{"formula": "RbK4Cl5", "sg": "P4/m, no. 83", "xc": "r2SCAN+rVV10", "density [g/cm³]": 2.61, "energy above competing phases [meV/atom]": 27, "cohesive energy [eV/atom]": 3.37}
{"formula": "K3NaO2", "sg": "P-4m2", "xc": "r2SCAN meta-GGA", "density [g/cm³]": 2.41, "energy above competing phases [meV/atom]": 55, "cohesive energy [eV/atom]": 2.71}
{"formula": "SrLaTiMoO6", "sg": "P-1, no. 2", "xc": "r2SCAN meta-GGA", "density [g/cm³]": 6.18, "cohesive energy [eV/atom]": 6.45}
{"formula": "Dy2Ir5B2", "sg": "R-3m, no. 166", "xc": "DFT (PBE)", "density [g/cm³]": 15.93, "energy above competing phases [meV/atom]": -21, "states at Fermi level [per eV per atom]": 0.38}